Computed values

| formula | space group | system | functional | remark | result |
|---|---|---|---|---|---|
| tetragonal Ti-Ir-Co compound Ti4IrCo | P4/mmm, No. 123 | +2.4% shear strain between [100] and [001] | PBEsol+DMFT | - | computed band gap 0.0 eV |
| tetragonal gallium chromium vanadium oxide GaCrVO6 | P42nm, No. 102 | - | r²SCAN+U | - | magnetic moment per atom 0.2 μB/atom |
| trigonal lanthanum palladium iridium oxide LaPdIrO6 | P-31c, No. 163 | - | DFT-r2SCAN | - | hull distance 19 meV per atom; cohesive energy per atom 5.12 eV atom⁻¹; theoretical density 7.27 g cm⁻³; formation energy per atom including spin-orbit coupling -1.548 eV atom⁻¹ |
| tetragonal Mn-Fe-Ir compound Mn2FeIr | I-4m2, No. 119 | - | DFT-r2SCAN | - | magnetic moment per atom 0.8 μB/atom |
| tetragonal cesium thallium ruthenium oxide CsTlRuO4 | I-4, No. 82 | - | r²SCAN+rVV10 | - | magnitude of e²qQ/h at the O site 5.62 MHz; highest O NQR frequency 1.68 MHz |
| triclinic lanthanum cobalt manganese oxide La4Co3MnO12 | P-1, No. 2 | - | DFT-r2SCAN | - | Mn magnetic moment 2.62 μ_B |
| tetragonal zirconium ruthenium indium boride Zr2Ru5InB2 | P4/mbm, No. 127 | - | DFT-r2SCAN | - | perceptual lightness L* 75; CIE a* 1; b* -2; CIE 1976 a,b chroma 2 |
| monoclinic Mg-Rh-In compound Mg4Rh2In3 | C2/m, No. 12 | - | DFT-r2SCAN | - | ε1 at 633 nm -3.8; Im(ε) at 633 nm 14 |
| trigonal AsNiO3 | P-31m, No. 162 | temperature: 300 | Boltzmann equation in r²SCAN+U | without scattering by spins | directionally averaged κL at 300 K (BTE, r2SCAN+U) 19.07 W/(m·K); lattice thermal conductivity κl along the lowest-conductivity direction, calculated with r²SCAN+U at 300 K 14.75 W/(m·K); r2SCAN+U anisotropy ratio (max/min) of the lattice thermal conductivity at 300 K 1.44 |
| orthorhombic Zr-Cu-Pd-Au compound ZrCuPdAu | Pmmm, No. 47 | - | r²SCAN+SOC | - | electronic DOS in a window of about ±0.2 eV centered on the Fermi energy 1.007 states/eV per atom; Fermi-surface average of vF 2.871 10⁵ m/s |
| AsSeCl | P3m1 | sheet, 1 layer | PBEsol+D3(BJ)+SOC | - | electron effective mass m* 0.19 m0 |
| rhombohedral strontium cerium zirconium oxide Sr2CeZrO6 | R3, No. 146 | - | derived from HSE06, and from the study of self-trapping (r²SCAN, with the carrier's self-interaction removed), with any spin-orbit correction | - | computed self-trapped electron level above the VBM (any SOC correction included in the gap) 2.48 eV |
| orthorhombic Sc-Mg-In compound Sc2MgIn5 | Pbam, No. 55 | - | DFT-r2SCAN | - | stiffness matrix element C44 42.4 GPa; stiffness matrix element C55 43.5 GPa; stiffness matrix element C66 37.3 GPa |
| MgHgTe2 | Pmn21 | electrons | HSE06 with spin–orbit coupling | - | maximum power factor per unit relaxation time (PF/τ) at 300 K 1.3 ×10¹⁰ W/(m K² s); maximum power factor per unit relaxation time (PF/τ) at 600 K 3.5 ×10¹⁰ W/(m K² s); maximum power factor per unit relaxation time (PF/τ) at 900 K 6.2 ×10¹⁰ W/(m K² s) |
| Hf2PtAl3 | R-3m | (01-12) surface, ending in half a plane of Hf over PtAl and, on the other side, ending in half a plane of Hf over 2 Al | DFT-r2SCAN | - | mean surface energy γ 2.11 J m⁻²; mean direction-averaged surface stress (tensile positive) 2.1 N/m |
| orthorhombic Sc-Ag compound Sc2Ag | Pnma, No. 62 | - | DFT-r2SCAN | - | reflectance at 450 nm 46 %; reflectance at 550 nm 46 %; reflectance at 633 nm 47 %; reflectance at 650 nm 49 % |